[r2SCAN+U] Fe3SnV2P6O24 (space group No. 1): magnetization M = 0.0 μB per atom
[BEEF-vdW] spinel zinc manganite (remark: in its own antiferromagnetic order): magnetization M = 0.0 μB per atom
[r2SCAN+rVV10] MgGa2SnN4 (space group Pmn21): magnetization M = 0.0 μB per atom
[DFT-r2SCAN] aluminum oxide (space group No. 55): magnetization M = 0.0 μB per atom
[DFT-r2SCAN] InPt3N (space group No. 221): magnetization M = 0.0 μB per atom
[DFT-r2SCAN] Co2Fe2PtNi3 (space group I4mm): magnetization M = 1.5 μB per atom
[optB86b-vdW+U+SOC] La6FeBi2 (space group P-62m): magnetization M = 0.0 μB per atom
[r2SCAN+rVV10] AgGeSiP3 (space group No. 8): magnetization M = 0.0 μB per atom
[DFT-r2SCAN] ZnFe7 (space group No. 225): magnetization M = 2.4 μB per atom
[DFT-r2SCAN] NiCsI3 (space group No. 194): magnetization M = 0.0 μB per atom
[DFT-r2SCAN] Al2Co2Y (space group No. 139): magnetization M = 0.0 μB per atom
[r2SCAN0] potassium red bronze (Mo3KO9): magnetization M = 0.0 μB per atom
[DFT-r2SCAN] AlNi4Ta2 (space group No. 166): magnetization M = 0.0 μB per atom
[DFT-r2SCAN] Co3Si5 (space group No. 164): magnetization M = 0.0 μB per atom
[r2SCAN+U] FeBaF4 (space group No. 36): magnetization M = 0.0 μB per atom
[r2SCAN+U] MnNi3Mg3O8 (space group No. 166): magnetization M = 0.0 μB per atom
[r2SCAN+U] NpNiCaO6 (space group No. 15): magnetization M = 0.0 μB per atom
[mBEEF] Pt3Co7Fe2 (space group No. 8): magnetization M = 1.6 μB per atom
[DFT-r2SCAN] LaFe2B2 (space group I4/mmm): magnetization M = 0.0 μB per atom
[DFT-PBEsol] IrIn2BiO8 (space group Cmmm), +0.8% biaxial strain in the (001) plane: magnetization M = 0.1 μB per atom
[DFT-r2SCAN] GaCr2V4 (space group No. 166): magnetization M = 0.0 μB per atom
[DFT-r2SCAN] Sr7Ga16CrTe16Se16 (space group P2) (remark: the magnetic order is undecided): magnetization M = 0.1 μB per atom
[HISS] AlCr3Mn2S8 (space group No. 166): magnetization M = 0.1 μB per atom
[r2SCAN+U+rVV10] MnCaCs2Cl6 (space group No. 225): magnetization M = 0.0 μB per atom
[DFT-r2SCAN] GaSc2N3 (space group No. 164): magnetization M = 0.0 μB per atom
[r2SCAN+rVV10] PaSeBr2 (space group No. 11): magnetization M = 0.0 μB per atom
[mBEEF] alpha-VSr2O4: magnetization M = 0.1 μB per atom
[r2SCAN+U] Fe5CaO7 (space group No. 63): magnetization M = 0.0 μB per atom
[DFT-r2SCAN] Fe2La5B6 (space group No. 166): magnetization M = 0.0 μB per atom
[revTPSS] L12 YPd3 (space group Pm-3m): magnetization M = 0.0 μB per atom
[r2SCAN+rVV10] NH4NiWSe4 (space group P1): magnetization M = 0.0 μB per atom
[r2SCAN+rVV10] LiMnUSe4 (space group Imma): magnetization M = 0.9 μB per atom